## ZnTa2O6 (space group P42/mnm), holes
HSE06 with spin–orbit coupling results
absolute Seebeck coefficient S(T = 300 K) at doping level N = 1e+18 cm⁻³: 576 uV/K
absolute Seebeck coefficient S(T = 300 K) at doping level N = 1e+19 cm⁻³: 379 uV/K
absolute Seebeck coefficient S(T = 300 K) at doping level N = 1e+20 cm⁻³: 192 uV/K
absolute Seebeck coefficient S(T = 300 K) at doping level N = 1e+21 cm⁻³: 68 uV/K

## BaZrO3 (space group R-3c), Ba vacancy, in the growth that favours it most
r2SCAN with HSE06 band edges results
ΔE_f(q = +2) with the Fermi energy at the VBM: 3.28 eV
ΔE_f(q = -1) with the Fermi energy at the VBM: 4.42 eV
ΔE_f(q = -2) with the Fermi energy at the VBM: 5.06 eV

## SnNbMoS₆ (space group No. 156)
SOGGA results
average DOS within approximately ±0.2 eV of the Fermi level: 0.374 states/eV per atom

## Mg₂Rh₄Ga₃ (space group No. 12)
r2SCAN results
ρλ along the worst axis: 45.5 ×10⁻¹⁶ Ω m²

## Y6BTe5 (space group C2/m)
r2SCAN+rVV10 results
N(E_F) with SOC: 0.49 per eV per atom

## Ti₃CAsN (space group No. 164)
r2SCAN results
As 4p PDOS per atom integrated over occupied states: 3.7
centre of gravity of the occupied As 4p states with respect to the Fermi energy: -3.72 eV
N 2p PDOS per atom integrated over occupied states: 4.2
centre of gravity of the occupied N 2p states with respect to the Fermi energy: -5.58 eV

## BiTaW2O10 (space group Amm2)
r2SCAN results
heat of formation: -2.26 eV atom⁻¹

## GdNi₂O₄ (space group No. 15)
r2SCAN+U shifted to the HSE06 gap results
n_∞: 2.36
optical dielectric constant: 5.58
n(589 nm): 2.60
optical birefringence (λ → ∞): 0.443
birefringence (λ = 589 nm): 0.664
threshold energy for direct absorption of 1 per micrometer: 2.36 eV

## InCrTe2 (space group P-3m1)
r2SCAN+rVV10 results
elastic stiffness constant C11: 73.1 GPa
elastic stiffness constant C12: 33.6 GPa
elastic stiffness constant C13: 28.1 GPa
elastic stiffness constant C33: 57.8 GPa
elastic stiffness constant C44: 23.7 GPa
elastic stiffness constant C14: -5.8 GPa

## Lu2C3N6 (space group C2/m)
PBEsol results
bulk elastic modulus: 117 GPa

## Mn₂NbS₆ (space group No. 12)
HSE06 results
calculated bandgap energy: 0.00 eV

## PbTiO3 (space group C2/c)
r2SCAN results
density of states effective mass for electrons: 3.1 m_e
effective density of states at the conduction band edge at 300 K: 1.4e+20 per cm³
energy difference between the first and second conduction bands: 0.04 eV
hole effective mass m_p*: 1.5 m_e
hole DOS effective mass: 2.8 m_e
effective density of states in the valence band at 300 K: 1.2e+20 per cm³

## TiAgAl6 (space group P-6m2)
r2SCAN results
heat of formation: -0.12 eV atom⁻¹

## La₆Ag₅Sn (space group No. 71)
r2SCAN results
D(E_F): 0.99 per eV per atom

## scheelite-type BaMoO4 (space group I41/a), Y on Ba's site
r2SCAN with HSE06 band edges results
remark: further charges may be stable
E_ZPL (hole capture, initial charge 0): 4.29 eV
Franck-Condon shift d_FC for capture of a hole by a center of charge 0: 1.03 eV
avg. phonon energy (h⁺ capture at q = 0): 78 meV
lower bound on the Huang–Rhys factor S for hole capture in charge state 0: 13.2
classical activation energy for non-radiative capture of a hole by the defect with charge 0: 2.58 eV
peak emission energy E_em for hole capture at charge 0 (if radiative): 3.26 eV

## Y₂PtSb (space group No. 38)
r2SCAN+rVV10 results
average Bader charge of Y: 1.72 e
average Bader charge of Pt: -1.98 e
average Bader charge of Sb: -1.47 e